Calculated properties

crystal & symmetry & functional & remark & result \\
\hline
CuIn & Pm-3m & PBE+D3(BJ) & - & unit cell volume 33.96 Å³; number of formula units Z 1 \\
MoHf$_2$C$_2$N & Imm2 & r2SCAN+SOC & - & unit cell volume (Z = 2) 138.5 Å³; volume per atom 11.54 Å³ \\
Cu$_2$Eu & Imma & r²SCAN & - & unit cell volume 229.0 Å³; number of atoms in the cell 12; volume per atom 19.08 Å³ \\
Ti$_2$ScN$_3$ & Immm & r²SCAN & - & unit cell volume (Z = 2) 121.0 Å³; volume per atom 10.08 Å³ \\
BiPbCa$_4$F & Cmcm & r2SCAN+rVV10 & - & unit cell volume (28 atoms) 767.2 Å³ \\
AgIn6Sn & P4/mmm & GGA-PBEsol & - & unit cell volume 193.8 Å³; number of formula units Z 1; volume per atom 24.23 Å³ \\
MoSSe & P3m1 & GFN1-xTB (tight binding) & doubtful: it relaxed to a cell whose proportions differ from the given one's by over 8% & unit cell volume 228.3 Å³; number of formula units Z 4; volume per atom 19.03 Å³ \\
NaEu4S5 & I4/m & r2SCAN+rVV10 & - & unit cell volume (20 atoms) 491.0 Å³ \\
Ge$_3$Si & P$\bar{6}$m2 & GGA-PBEsol & - & unit cell volume 177.1 Å³; number of formula units Z 2 \\
PdCoSr$_2$O$_4$ & Pc & r2SCAN+U & - & unit cell volume (80 atoms) 1137 Å³ \\
RbScO2 & R-3m & GGA-PBE & - & unit cell volume (hexagonal axes) 180.0 Å³; number of atoms in the cell 12; volume per atom 15.00 Å³ \\
Cd2PtO4 & Cmmm & BEEF-vdW & - & unit cell volume 209.8 Å³; number of atoms in the cell 14 \\
CaScO$_4$N & Cmm2 & HSE & - & unit cell volume (14 atoms) 184.9 Å³ \\
ditungsten carbide & Pbcn & WC & - & unit cell volume (12 atoms) 149.2 Å³ \\
ScAlTe3 & P21/m & r²SCAN & - & unit cell volume 333.3 Å³; number of formula units Z 2 \\
La2PtO4 & I4/mmm & GGA-PBE & - & unit cell volume 215.2 Å³; number of formula units Z 2 \\
zinc-blende indium nitride & - & GGA-PBEsol & - & unit cell volume 124.0 Å³; number of atoms in the cell 8 \\
Hg$_2$TlNaF$_6$ & Pmc2$_1$ & r2SCAN+rVV10 & - & unit cell volume (20 atoms) 310.2 Å³ \\
CdCuTlSe$_2$ & I$\bar{4}$m2 & r²SCAN & - & unit cell volume (10 atoms) 244.8 Å³ \\
CdAl4Sb4O & R3m & SevenNet-0 (machine-learned potential) & - & unit cell volume (hexagonal axes, Z = 3) 830.6 Å³ \\
CaSnF6 & P-31c & rev-vdW-DF2 & - & unit cell volume (Z = 2) 247.0 Å³ \\
double perovskite Ba2ScNbO6 & Fm-3m & LAK & - & unit cell volume 580.9 Å³; number of formula units Z 4 \\
NiInBa$_2$O$_5$ & Fmmm & PBE+U & - & unit cell volume 1153 Å³; number of formula units Z 8 \\
norsethite MgBaC$_2$O$_6$ & R$\bar{3}$c & PET-OMAD-S (machine-learned potential) & - & unit cell volume (hexagonal axes, Z = 6) 730.5 Å³; volume per atom 12.17 Å³ \\